DFT results

* Cu2ZnSiSe4 (Pmn21): r2SCAN unit-cell volume (Z = 2) 338.3 Å³